Q: What does PET-OMAD-S (machine-learned potential) give for MgCd₂SSe₂ (No. 44)?
A: The unit cell volume (12 atoms) is 314.3 Å³ and the volume per atom is 26.19 Å³.

Task: estimate the r²SCAN result for WMnP₂ (No. 194).
Answer: unit cell volume (8 atoms) 111.7 Å³

Task: estimate the r²SCAN+U result for LiGaCrO₄ (No. 15).
Answer: unit-cell volume (28 atoms) 278.6 Å³

Q: What does r²SCAN give for ScCoSi (Pnma)?
A: The cell volume is 174.4 Å³ and the number of atoms in the cell is 12.

Q: What does PBE+D3(BJ) give for Ag3CuAl8 (C222)?
A: The volume of the conventional unit cell (24 atoms) is 395.6 Å³.

Task: estimate the r²SCAN result for NaTaS₂ (No. 194).
Answer: cell volume V 141.3 Å³ and number of formula units Z 2

Q: What does r²SCAN give for Fe₁₀Ga₅Sn (No. 71) (remark: doubtful: it relaxed to a cell whose proportions differ from the given one's by over 8%)?
A: The cell volume V (Z = 2) is 422.5 Å³.

Q: What does r²SCAN give for Y₇Ni₂Te₂ (No. 44)?
A: The unit-cell volume is 585.9 Å³, the number of formula units Z is 2 and the volume per atom is 26.63 Å³.

Task: estimate the GGA-PBEsol result for Pt₂GeSi (No. 31).
Answer: volume of the conventional unit cell 124.5 Å³ and number of formula units Z 2

Q: What does r²SCAN+D3(BJ)-ATM give for ordered Zr₀.₅Ti₀.₅N (No. 8)?
A: The conventional cell volume (32 atoms) is 344.2 Å³.

Q: What does r²SCAN give for ScBeSi (No. 194)?
A: The volume of the unit cell is 90.36 Å³ and the number of formula units Z is 2.

Q: What does r²SCAN give for Ca₄Pt₄Si₃Ge (No. 146)?
A: The unit cell volume (hexagonal axes, 36 atoms) is 776.2 Å³.

Q: What does GGA-PBEsol give for Ag₂GaBO₄ (No. 82)?
A: The cell volume V is 178.0 Å³ and the number of formula units Z is 2.

Q: What does GGA-PBEsol give for Al20Si4P15 (Pmma)?
A: The unit cell volume (Z = 2) is 1609 Å³.

Task: estimate the SevenNet-l3i5 (machine-learned potential) result for ordered Hf₀.₄Zr₀.₆Se₂ (No. 12) (remark: doubtful: it relaxed to a cell whose proportions differ from the given one's by over 8%).
Answer: cell volume (30 atoms) 692.5 Å³

Task: estimate the HSE result for Cu₂CdSiTe₂S₂ (No. 5).
Answer: cell volume 376.5 Å³ and number of formula units Z 2

Task: estimate the r²SCAN result for KB₂₁H₁₈ (No. 5).
Answer: unit-cell volume (160 atoms) 1506 Å³

Task: estimate the HSE result for BaZnGa (No. 44).
Answer: cell volume V 322.9 Å³, number of formula units Z 4 and volume per atom 26.91 Å³

Q: What does GGA-PBEsol give for TlTeO₃F (No. 11)?
A: The volume of the unit cell is 202.8 Å³, the number of formula units Z is 2 and the volume per atom is 16.90 Å³.

Q: What does r²SCAN give for InAl2C (P63/mmc)?
A: The unit-cell volume (8 atoms) is 118.1 Å³.

Task: estimate the mBEEF result for NaLi₂ScP₂ (No. 164).
Answer: volume of the conventional unit cell (Z = 1) 98.90 Å³

Task: estimate the r²SCAN result for Dy₂SnS₅ (No. 55).
Answer: unit cell volume 332.8 Å³ and number of formula units Z 2

Task: estimate the HSE result for Ni₂GaO₄ (No. 74).
Answer: volume of the conventional unit cell 274.7 Å³, number of formula units Z 4 and volume per atom 9.810 Å³

Task: estimate the r²SCAN+rVV10 result for Au₃TaS₄ (No. 146).
Answer: unit cell volume (hexagonal axes, 24 atoms) 547.0 Å³